Mo2Ni3Pt4 (C2/m, no. 12) by r2SCAN -> states at the Fermi level per eV per atom of its element (Mo 4d) 0.86, states at the Fermi level per eV per atom of its element (Ni 3d) 0.57, states at the Fermi level per eV per atom of its element (Pt 5d) 0.32
Sr2Pt4InGa3 (P-4m2) by r2SCAN -> states at the Fermi level per eV per atom of its element (Sr 4d) 0.33, states at the Fermi level per eV per atom of its element (Pt 5d) 0.32, states at the Fermi level per eV per atom of its element (In 5s) 0.063, states at the Fermi level per eV per atom of its element (In 5p) 0.49, states at the Fermi level per eV per atom of its element (Ga 4s) 0.085, states at the Fermi level per eV per atom of its element (Ga 4p) 0.40
MgRu2Sb (Fm-3m, no. 225) by r2SCAN -> states at the Fermi level per eV per atom of its element (Ru 4d) 0.53, states at the Fermi level per eV per atom of its element (Sb 5s) 0.016, states at the Fermi level per eV per atom of its element (Sb 5p) 0.13
VW2B2 (P4/mbm, no. 127) by r2SCAN -> states at the Fermi level per eV per atom of its element (V 3d) 1.01, states at the Fermi level per eV per atom of its element (W 5d) 0.41, states at the Fermi level per eV per atom of its element (B 2p) 0.080
Ta4Nb3Ni6 (R-3m) by r2SCAN -> states at the Fermi level per eV per atom of its element (Ta 5d) 0.88, states at the Fermi level per eV per atom of its element (Nb 4d) 1.29, states at the Fermi level per eV per atom of its element (Ni 3d) 0.80
Sc6CoCu5 (Immm, no. 71) by r2SCAN -> states at the Fermi level per eV per atom of its element (Sc 3d) 0.72, states at the Fermi level per eV per atom of its element (Co 3d) 0.36, states at the Fermi level per eV per atom of its element (Cu 3d) 0.11
CaNiBN (P4/nmm, no. 129) by r2SCAN -> states at the Fermi level per eV per atom of its element (Ca 3d) 0.063, states at the Fermi level per eV per atom of its element (Ni 3d) 0.10, states at the Fermi level per eV per atom of its element (B 2p) 0.10, states at the Fermi level per eV per atom of its element (N 2p) 0.085
AgAuSn4 (I-4m2, no. 119) by r2SCAN -> states at the Fermi level per eV per atom of its element (Ag 4d) 0.062, states at the Fermi level per eV per atom of its element (Au 5d) 0.089, states at the Fermi level per eV per atom of its element (Sn 5s) 0.069, states at the Fermi level per eV per atom of its element (Sn 5p) 0.49
La3IrAg (Pnma, no. 62) by r2SCAN -> states at the Fermi level per eV per atom of its element (La 5d) 0.98, states at the Fermi level per eV per atom of its element (La 4f) 0.095, states at the Fermi level per eV per atom of its element (Ir 5d) 0.15, states at the Fermi level per eV per atom of its element (Ag 4d) 0.045
TiPtAl (P-62c, no. 190) by r2SCAN -> states at the Fermi level per eV per atom of its element (Ti 3d) 0.83, states at the Fermi level per eV per atom of its element (Pt 5d) 0.14, states at the Fermi level per eV per atom of its element (Al 3p) 0.17
Nb6RhIr (Pm-3) by r2SCAN -> states at the Fermi level per eV per atom of its element (Nb 4d) 0.55, states at the Fermi level per eV per atom of its element (Rh 4d) 0.46, states at the Fermi level per eV per atom of its element (Ir 5d) 0.27
ScFeGa2 (Pnma, no. 62) by r2SCAN -> states at the Fermi level per eV per atom of its element (Sc 3d) 0.54, states at the Fermi level per eV per atom of its element (Fe 3d) 0.64, states at the Fermi level per eV per atom of its element (Ga 4s) 0.015, states at the Fermi level per eV per atom of its element (Ga 4p) 0.19
Pd12CuB4 (Im-3) by r2SCAN -> states at the Fermi level per eV per atom of its element (Pd 4d) 0.30, states at the Fermi level per eV per atom of its element (Cu 3d) 0.28, states at the Fermi level per eV per atom of its element (B 2p) 0.29
ScCoRuIn (F-43m) by r2SCAN -> states at the Fermi level per eV per atom of its element (Sc 3d) 0.60, states at the Fermi level per eV per atom of its element (Co 3d) 0.70, states at the Fermi level per eV per atom of its element (Ru 4d) 0.75, states at the Fermi level per eV per atom of its element (In 5s) 0.073, states at the Fermi level per eV per atom of its element (In 5p) 0.70
TaSe4At (P-1, no. 2) by r²SCAN+rVV10 -> states at the Fermi level per eV per atom of its element (Ta 5d) 0.21, states at the Fermi level per eV per atom of its element (Se 4p) 0.16, states at the Fermi level per eV per atom of its element (At 6p) 0.54
Ba5YSe6 (C2/m) by r²SCAN+rVV10 -> states at the Fermi level per eV per atom of its element (Ba 5d) 0.40, states at the Fermi level per eV per atom of its element (Y 4d) 0.49, states at the Fermi level per eV per atom of its element (Se 4p) 0.025
Sc2InAl2 (Cmmm, no. 65) by r2SCAN -> states at the Fermi level per eV per atom of its element (Sc 3d) 0.98, states at the Fermi level per eV per atom of its element (In 5s) 0.016, states at the Fermi level per eV per atom of its element (In 5p) 0.23, states at the Fermi level per eV per atom of its element (Al 3p) 0.19
Rh2MoO6 (P42/mnm, no. 136) by r2SCAN -> states at the Fermi level per eV per atom of its element (Rh 4d) 0.58, states at the Fermi level per eV per atom of its element (Mo 4d) 0.32, states at the Fermi level per eV per atom of its element (O 2p) 0.15
Hf2Mn3Ge (P63/mmc, no. 194) by r2SCAN -> states at the Fermi level per eV per atom of its element (Hf 5d) 0.42, states at the Fermi level per eV per atom of its element (Mn 3d) 0.46, states at the Fermi level per eV per atom of its element (Ge 4s) 0.008, states at the Fermi level per eV per atom of its element (Ge 4p) 0.14
BaCaN (P3m1, no. 156) by r²SCAN+rVV10 -> states at the Fermi level per eV per atom of its element (Ba 5d) 0.36, states at the Fermi level per eV per atom of its element (Ca 3d) 0.19, states at the Fermi level per eV per atom of its element (N 2p) 0.097
Zr2B (R3m, no. 160) by r2SCAN -> states at the Fermi level per eV per atom of its element (Zr 4d) 0.77, states at the Fermi level per eV per atom of its element (B 2p) 0.057
ScZr4As5 (Immm, no. 71) by r2SCAN -> states at the Fermi level per eV per atom of its element (Sc 3d) 0.50, states at the Fermi level per eV per atom of its element (Zr 4d) 0.81, states at the Fermi level per eV per atom of its element (As 4s) 0.008, states at the Fermi level per eV per atom of its element (As 4p) 0.11
Fe4Co3 (I4/mmm, no. 139) by r2SCAN -> states at the Fermi level per eV per atom of its element (Fe 3d) 0.37, states at the Fermi level per eV per atom of its element (Co 3d) 0.15
V5FeSi2 (P-4m2, no. 115) by r2SCAN -> states at the Fermi level per eV per atom of its element (V 3d) 0.66, states at the Fermi level per eV per atom of its element (Fe 3d) 0.42, states at the Fermi level per eV per atom of its element (Si 3p) 0.086
Ba2NiSb2 (Ibam, no. 72) by r²SCAN+rVV10 -> states at the Fermi level per eV per atom of its element (Ba 5d) 0.48, states at the Fermi level per eV per atom of its element (Ni 3d) 1.49, states at the Fermi level per eV per atom of its element (Sb 5s) 0.041, states at the Fermi level per eV per atom of its element (Sb 5p) 0.71
Ba3Mg2Au4Ga2 (P-3m1, no. 164) by r2SCAN -> states at the Fermi level per eV per atom of its element (Ba 5d) 0.65, states at the Fermi level per eV per atom of its element (Au 5d) 0.077, states at the Fermi level per eV per atom of its element (Ga 4s) 0.044, states at the Fermi level per eV per atom of its element (Ga 4p) 1.35
YScC (P21/m, no. 11) by r²SCAN+rVV10 -> states at the Fermi level per eV per atom of its element (Y 4d) 0.60, states at the Fermi level per eV per atom of its element (Sc 3d) 0.48, states at the Fermi level per eV per atom of its element (C 2p) 0.061
BaAu4Al8Si (I4/mmm, no. 139) by r2SCAN -> states at the Fermi level per eV per atom of its element (Ba 5d) 0.36, states at the Fermi level per eV per atom of its element (Au 5d) 0.043, states at the Fermi level per eV per atom of its element (Al 3p) 0.24, states at the Fermi level per eV per atom of its element (Si 3p) 0.21
SrZn4Sn3 (P4/mmm) by r2SCAN -> states at the Fermi level per eV per atom of its element (Sr 4d) 0.22, states at the Fermi level per eV per atom of its element (Zn 3d) 0.011, states at the Fermi level per eV per atom of its element (Sn 5s) 0.034, states at the Fermi level per eV per atom of its element (Sn 5p) 0.46
Nb2Se (P4/nmm) by r²SCAN+rVV10 -> states at the Fermi level per eV per atom of its element (Nb 4d) 0.80, states at the Fermi level per eV per atom of its element (Se 4p) 0.14
RhPdBi2 (P-3m1, no. 164) by r2SCAN -> states at the Fermi level per eV per atom of its element (Rh 4d) 0.72, states at the Fermi level per eV per atom of its element (Pd 4d) 0.33, states at the Fermi level per eV per atom of its element (Bi 6s) 0.084, states at the Fermi level per eV per atom of its element (Bi 6p) 0.47
Hf6NbIn5 (Cmmm, no. 65) by r2SCAN -> states at the Fermi level per eV per atom of its element (Hf 5d) 0.74, states at the Fermi level per eV per atom of its element (Nb 4d) 0.68, states at the Fermi level per eV per atom of its element (In 5s) 0.016, states at the Fermi level per eV per atom of its element (In 5p) 0.22